Computed values

orthorhombic CaCuAl2 (space group #63) by DFT (r2SCAN) → optical dielectric constant (real part, 633 nm) 0.62, Im(ε) at 633 nm 19
trigonal HfPdPt (space group #164) by DFT (r2SCAN) → optical dielectric constant (real part, 633 nm) 1.7, Im(ε) at 633 nm 14
orthorhombic Pt5Zn (space group #65) by DFT (r2SCAN) → optical dielectric constant (real part, 633 nm) -18, Im(ε) at 633 nm 29
Rh4Zn3Ga (space group I4/mmm) by DFT (r2SCAN) → optical dielectric constant (real part, 633 nm) 0.62, Im(ε) at 633 nm 14
orthorhombic Zr3PtP (space group #63) by DFT (r2SCAN) → optical dielectric constant (real part, 633 nm) -5.4, Im(ε) at 633 nm 21
orthorhombic Ta3Al5 (space group #65) by DFT (r2SCAN) → optical dielectric constant (real part, 633 nm) -1.9, Im(ε) at 633 nm 20
orthorhombic Y2Ag2Ge3 (space group #63) by DFT (r2SCAN) → optical dielectric constant (real part, 633 nm) 7.4, Im(ε) at 633 nm 23
InGa3Sn3 (space group R-3) by DFT (r2SCAN) → optical dielectric constant (real part, 633 nm) -38, Im(ε) at 633 nm 31
Sr2In3 (space group Fdd2) by DFT (r2SCAN) → optical dielectric constant (real part, 633 nm) -9.1, Im(ε) at 633 nm 19
orthorhombic YMg2Zn10 (space group #69) by DFT (r2SCAN) → optical dielectric constant (real part, 633 nm) -15, Im(ε) at 633 nm 36
orthorhombic Sc2SiP (space group #63) by DFT (r2SCAN) → optical dielectric constant (real part, 633 nm) 9.1, Im(ε) at 633 nm 13
tetragonal Ca2SbAs2 (space group #127) by r2SCAN+rVV10 → optical dielectric constant (real part, 633 nm) -1.3, Im(ε) at 633 nm 16